Computed values

1. GaLaSiY (#38): r²SCAN second-order elastic constant C44 44.9 GPa, second-order elastic constant C55 36.5 GPa, second-order elastic constant C66 68.4 GPa
2. B₆F₂O₁₁Sr₃ (#4): r²SCAN second-order elastic constant C46 14.4 GPa
3. Al₃HfIr₂ (#26): r²SCAN second-order elastic constant C11 237 GPa, second-order elastic constant C12 114 GPa, second-order elastic constant C13 115 GPa, second-order elastic constant C22 324 GPa, second-order elastic constant C23 152 GPa, second-order elastic constant C33 333 GPa
4. Ba4Ge3S9Cl2 (P63): r2SCAN+rVV10 second-order elastic constant C11 46.9 GPa, second-order elastic constant C12 19.6 GPa, second-order elastic constant C13 17.5 GPa, second-order elastic constant C33 57.7 GPa, second-order elastic constant C44 10.6 GPa
5. IO3 (P-1): r2SCAN+rVV10 second-order elastic constant C44 24.1 GPa, second-order elastic constant C55 14.9 GPa, second-order elastic constant C66 19.6 GPa, second-order elastic constant C14 0.5 GPa, second-order elastic constant C15 -0.6 GPa, second-order elastic constant C16 2.0 GPa
6. GaRhRuSc (#47): r²SCAN second-order elastic constant C11 275 GPa, second-order elastic constant C12 148 GPa, second-order elastic constant C13 118 GPa, second-order elastic constant C22 274 GPa, second-order elastic constant C23 145 GPa, second-order elastic constant C33 272 GPa
7. C₄H₇LiO₆ (#14): r2SCAN+rVV10 second-order elastic constant C46 0.2 GPa
8. Y6IrO12 (R-3): r²SCAN second-order elastic constant C15 3.7 GPa
9. Cr₃P₄Pd (#6): r²SCAN second-order elastic constant C11 220 GPa, second-order elastic constant C12 42.1 GPa, second-order elastic constant C13 65.5 GPa, second-order elastic constant C22 147 GPa, second-order elastic constant C23 59.1 GPa, second-order elastic constant C33 201 GPa
10. C20H10N4O2 (P-1): r2SCAN+rVV10 second-order elastic constant C24 3.8 GPa, second-order elastic constant C25 2.2 GPa, second-order elastic constant C26 16.6 GPa, second-order elastic constant C34 -5.3 GPa, second-order elastic constant C35 -14.5 GPa, second-order elastic constant C36 -1.1 GPa
11. NiSi₃Y₃ (#12): r²SCAN second-order elastic constant C44 78.8 GPa, second-order elastic constant C55 56.7 GPa, second-order elastic constant C66 71.6 GPa
12. CuO₉S₃ (#9): r²SCAN second-order elastic constant C11 45.1 GPa, second-order elastic constant C12 32.8 GPa, second-order elastic constant C13 31.5 GPa, second-order elastic constant C22 56.6 GPa, second-order elastic constant C23 30.5 GPa, second-order elastic constant C33 41.3 GPa
13. GeNi₂Pt (#140): r²SCAN second-order elastic constant C11 319 GPa, second-order elastic constant C12 155 GPa, second-order elastic constant C13 168 GPa, second-order elastic constant C33 264 GPa, second-order elastic constant C44 98.5 GPa, second-order elastic constant C66 42.4 GPa
14. Ge₃SbSe₆ (#11): r2SCAN+rVV10 second-order elastic constant C46 9.2 GPa
15. γ-indium(III) selenide: r2SCAN+rVV10 second-order elastic constant C11 48.8 GPa, second-order elastic constant C12 23.0 GPa, second-order elastic constant C13 16.8 GPa, second-order elastic constant C33 41.6 GPa, second-order elastic constant C44 14.4 GPa
16. Be₁₂Co (#139): r²SCAN second-order elastic constant C11 348 GPa, second-order elastic constant C12 24.4 GPa, second-order elastic constant C13 28.3 GPa, second-order elastic constant C33 335 GPa, second-order elastic constant C44 93.8 GPa, second-order elastic constant C66 113 GPa
17. Ag6(AsF6)F6 (R-3): r²SCAN second-order elastic constant C11 57.1 GPa, second-order elastic constant C12 49.7 GPa, second-order elastic constant C13 35.1 GPa, second-order elastic constant C33 48.8 GPa, second-order elastic constant C44 0.0 GPa, second-order elastic constant C14 0.4 GPa
18. AuGa₄PtY₂ (#38): r²SCAN second-order elastic constant C44 53.7 GPa, second-order elastic constant C55 66.5 GPa, second-order elastic constant C66 86.4 GPa
19. Ca2NbO3N (Cmc21): r²SCAN second-order elastic constant C44 52.7 GPa, second-order elastic constant C55 61.4 GPa, second-order elastic constant C66 60.9 GPa
20. CCl₅Pr₃ (#15): r2SCAN+rVV10 second-order elastic constant C44 27.7 GPa, second-order elastic constant C55 9.6 GPa, second-order elastic constant C66 11.8 GPa, second-order elastic constant C15 -1.9 GPa, second-order elastic constant C25 3.1 GPa, second-order elastic constant C35 -0.8 GPa
21. KP₂S₆Y (#2): r²SCAN second-order elastic constant C44 23.2 GPa, second-order elastic constant C55 14.7 GPa, second-order elastic constant C66 14.0 GPa, second-order elastic constant C14 -5.4 GPa, second-order elastic constant C15 2.9 GPa, second-order elastic constant C16 1.6 GPa
22. CCo₂PSc (#63): r²SCAN second-order elastic constant C11 311 GPa, second-order elastic constant C12 157 GPa, second-order elastic constant C13 123 GPa, second-order elastic constant C22 325 GPa, second-order elastic constant C23 114 GPa, second-order elastic constant C33 404 GPa
23. AuTeBr8 (P-1): r2SCAN+rVV10 second-order elastic constant C44 8.0 GPa, second-order elastic constant C55 4.5 GPa, second-order elastic constant C66 6.8 GPa, second-order elastic constant C14 -1.1 GPa, second-order elastic constant C15 -2.1 GPa, second-order elastic constant C16 -1.0 GPa
24. Cr₄LaMn₃O₁₂ (#204): r2SCAN+U second-order elastic constant C11 396 GPa, second-order elastic constant C12 129 GPa, second-order elastic constant C44 102 GPa
25. Ir₂Pd₃Ti₄ (#12): r²SCAN second-order elastic constant C11 275 GPa, second-order elastic constant C12 185 GPa, second-order elastic constant C13 143 GPa, second-order elastic constant C22 231 GPa, second-order elastic constant C23 162 GPa, second-order elastic constant C33 267 GPa
26. Mg3PdIn3Ge2 (P-62m): r²SCAN second-order elastic constant C11 108 GPa, second-order elastic constant C12 59.4 GPa, second-order elastic constant C13 43.1 GPa, second-order elastic constant C33 101 GPa, second-order elastic constant C44 22.2 GPa
27. AsBaIr₂P (#107): r²SCAN second-order elastic constant C11 223 GPa, second-order elastic constant C12 95.1 GPa, second-order elastic constant C13 55.5 GPa, second-order elastic constant C33 117 GPa, second-order elastic constant C44 31.9 GPa, second-order elastic constant C66 107 GPa
28. AlBi₂NiO₆ (#146): r2SCAN+U and HSE06 second-order elastic constant C11 265 GPa, second-order elastic constant C12 127 GPa, second-order elastic constant C13 67.7 GPa, second-order elastic constant C33 174 GPa, second-order elastic constant C44 67.3 GPa, second-order elastic constant C14 5.8 GPa
29. SmCoSi3 (I4mm): r²SCAN second-order elastic constant C11 225 GPa, second-order elastic constant C12 72.5 GPa, second-order elastic constant C13 80.1 GPa, second-order elastic constant C33 251 GPa, second-order elastic constant C44 80.6 GPa, second-order elastic constant C66 74.0 GPa
30. Ge₃Mn₂O₈ (#12): r2SCAN+U second-order elastic constant C44 92.4 GPa, second-order elastic constant C55 57.4 GPa, second-order elastic constant C66 28.4 GPa, second-order elastic constant C15 16.2 GPa, second-order elastic constant C25 -10.9 GPa, second-order elastic constant C35 -64.7 GPa
31. La6CS5 (C2/m): r²SCAN second-order elastic constant C11 143 GPa, second-order elastic constant C12 46.5 GPa, second-order elastic constant C13 63.2 GPa, second-order elastic constant C22 143 GPa, second-order elastic constant C23 62.8 GPa, second-order elastic constant C33 124 GPa
32. CuPtSr₆ (#163): r²SCAN second-order elastic constant C11 30.6 GPa, second-order elastic constant C12 11.2 GPa, second-order elastic constant C13 10.5 GPa, second-order elastic constant C33 36.6 GPa, second-order elastic constant C44 9.0 GPa, second-order elastic constant C15 0.0 GPa